Q: What does r2SCAN give for a N interstitial defect in MoW (Fd$\bar{3}$m)?
A: The relaxation volume of one N interstitial is 8.4 Å^3 and the M$_{tot}$(host cell + one N atom) − M$_{tot}$(host cell) is 0.00 μ_B.

Task: estimate the PBEsol result for the (010) surface of As$_4$Ba$_3$Mg$_2$ (C2/m) (6.8 Å slab).
Answer: E$_{vac}$ − E$_{CBM}$ 2.97 eV

Task: estimate the r2SCAN result for Nb on Hf's site next to S on O's site in monoclinic HfO2 (P21/c) (remark: a level of Nb_Hf–S_O may be missing).
Answer: complex binding energy (positive means attraction) for (Nb$_{\mathrm{Hf}}$–S$_{\mathrm{O}}$) (q = +5) from Nb$_{\mathrm{Hf}}$ (q = +1) + S$_{\mathrm{O}}$ (q = +4) -0.64 eV, complex binding energy (positive means attraction) for (Nb$_{\mathrm{Hf}}$–S$_{\mathrm{O}}$) (q = +3) from Nb$_{\mathrm{Hf}}$ (q = +1) + S$_{\mathrm{O}}$ (q = +2) -0.29 eV, complex binding energy (positive means attraction) for (Nb$_{\mathrm{Hf}}$–S$_{\mathrm{O}}$) (q = +1) from Nb$_{\mathrm{Hf}}$ (q = +1) + S$_{\mathrm{O}}$ (q = 0) 0.23 eV, complex binding energy (positive means attraction) for (Nb$_{\mathrm{Hf}}$–S$_{\mathrm{O}}$) (q = 0) from Nb$_{\mathrm{Hf}}$ (q = 0) + S$_{\mathrm{O}}$ (q = 0) 0.35 eV and complex binding energy (positive means attraction) for (Nb$_{\mathrm{Hf}}$–S$_{\mathrm{O}}$) (q = -1) from Nb$_{\mathrm{Hf}}$ (q = -1) + S$_{\mathrm{O}}$ (q = 0) 0.58 eV

Q: What does r2SCAN give for NiPtZn3 (C2/c)?
A: The electronic density of states N(E$_F$) with SO coupling is 0.28 per eV per atom and the cohesive energy with SOC is 3.19 eV per atom.

Task: estimate the r2SCAN result for Na$_6$P$_4$W (P6$_3$mc) (remark: signs depend on the cell's orientation).
Answer: electro-optic coefficient r$_{33}$ -6.87 pm/V, electro-optic coefficient r$_{13}$ -1.38 pm/V and electro-optic coefficient r$_{51}$ -0.41 pm/V

Task: estimate the r2SCAN result for Nb$_3$Ge/Ga$_2$AsSb(001).
Answer: interfacial energy γ 0.21 J/m2

Task: estimate the r2SCAN result for Al$_2$NbPt$_8$ (C2/m).
Answer: niobium 4d density of states at the Fermi energy per eV per niobium atom 0.67, platinum 5d density of states at the Fermi energy per eV per platinum atom 0.58 and aluminum 3p density of states at the Fermi energy per eV per aluminum atom 0.22

Q: What does r2SCAN give for TiWAs2 (Imm2)?
A: The mean atomic volume is 16.4 Å3/atom.

Q: What does r2SCAN+rVV10 give for C$_9$H$_6$Cu$_3$O$_9$ (P2$_1$/m)?
A: The shear modulus G is 21.8 GPa, the modulus of elasticity in tension is 55.3 GPa, the Poisson ratio (ν) is 0.27, the crystal density is 2.80 g cm⁻³, the bulk modulus is 27.4 GPa and the universal anisotropic index is 12.

Q: What does r2SCAN with HSE06 band edges give for NiSi$_2$/ZnSe(001) (remark: this method failed a lab check: a barrier's change between two contacts on one III–V crystal; this method failed a lab check: a barrier's change between two nitrides or other such compounds on Si or Ge)?
A: The n-type Schottky barrier height is 0.86 eV and the p-type Schottky barrier height is 1.43 eV.

Q: What does r2SCAN give for RhPtP (F-43m)?
A: The rhodium 4d density of states at the Fermi energy per eV per rhodium atom is 0.94, the platinum 5d density of states at the Fermi energy per eV per platinum atom is 0.51 and the phosphorus 3p density of states at the Fermi energy per eV per phosphorus atom is 0.45.

Q: What does r2SCAN give for Cr$_3$Hf$_2$N$_6$Nb (P3m1)?
A: The mean atomic volume is 10.2 Å3/atom.